rhombohedral Na2MgNb4O8 in R-3m, rhombohedral; DFT-HSE06; total magnetic moment 0.00 μB per formula unit
MnCoFe4Pt2Pd2Ni2 in Pm; DFT-HSE06 (remark: another spin order may be lower); magnetic moment per formula unit 21.63 μB
monoclinic Pb2Ti7SnO20 in P2/c, monoclinic; r2SCAN+rVV10; magnetic moment 0.00 μB/formula unit
orthorhombic Sc3Pt2AuSiSb2 in Imm2, orthorhombic; DFT-r2SCAN; magnetic moment per formula unit 0.00 μB
La2Mn4RhB4 in Fmmm; DFT-r2SCAN (remark: another spin order may be lower); magnetic moment 7.28 μB/formula unit
Tl3RuCl7 in Cm; r2SCAN+rVV10; magnetic moment 0.00 μB/formula unit
trigonal Na3TbCl6 in P-31c, trigonal; DFT-r2SCAN (remark: 4f moments left out); magnetic moment 0.00 μB per formula unit
Bi2SiO5 in Cmc21; DFT-r2SCAN; magnetic moment 0.00 μB per formula unit